Simulation summary

With r2SCAN meta-GGA, we obtain for thortveitite-type In2Ge2O7 [C2/m] a cell volume V (Z = 2) of 286.7 Å³. With r2SCAN+D4, we obtain for monoclinic AuHg2S2F [P2_1] a unit cell volume (12 atoms) of 259.8 Å³. Calculations on monoclinic Hf4Si3As5 [Pm] with r2SCAN meta-GGA yield a conventional cell volume (12 atoms) of 215.2 Å³. With BLYP, we obtain for tetragonal Al2CuPt [P4mm] a volume of the conventional unit cell of 62.24 Å³, a number of atoms in the cell of 4 and a volume per atom of 15.56 Å³. Calculations on orthorhombic NbZr2C3 [Immm] with PET-OMAD-S (machine-learned potential) yield a volume of the unit cell of 144.8 Å³ and a number of atoms in the cell of 12. Calculations on tetragonal SnPb4S5 [I4/mmm] with DFT (PBEsol) yield a cell volume (20 atoms) of 505.5 Å³ and a volume per atom of 25.28 Å³. With rev-vdW-DF2, we obtain for orthorhombic AuCsTe [Pmma] a unit cell volume of 236.3 Å³ and a number of formula units Z of 2. With MACE-MPA-0 (machine-learned potential), we obtain for monoclinic NbTaLa2N4O2 [Pm] a unit cell volume of 136.5 Å³ and a number of formula units Z of 1. With r2SCAN+rVV10, we obtain for rhombohedral OsAg6Cl12 [R-3] a unit-cell volume (hexagonal axes, 57 atoms) of 1299 Å³. Calculations on hexagonal GaNi3 [P6_3/mmc] with r2SCAN meta-GGA yield a cell volume V of 88.72 Å³ and a number of formula units Z of 2. Calculations on fergusonite LaNbO4 [C2/c] with r2SCAN+rVV10 yield a conventional cell volume of 330.5 Å³, a number of formula units Z of 4 and a volume per atom of 13.77 Å³. Calculations on rhombohedral Fe3MoHf2 [R-3m] with r2SCAN meta-GGA yield a cell volume V (hexagonal axes, 18 atoms) of 275.6 Å³. With PET-MAD-S 1.6 (machine-learned potential), we obtain for K4LiGaF8 [C2/m] a unit cell volume (28 atoms) of 416.9 Å³. Calculations on CsCl-type CsI [Pm-3m] with DFT (PBE) yield a unit-cell volume of 101.8 Å³, a number of atoms in the cell of 2 and a volume per atom of 50.92 Å³. With r2SCAN meta-GGA, we obtain for tetragonal HfZrPb2O6 [P4/mmm] a volume of the unit cell (10 atoms) of 141.0 Å³. Calculations on perovskite-type Rh3YB with DFT (PBE) yield a unit cell volume of 74.09 Å³ and a number of formula units Z of 1.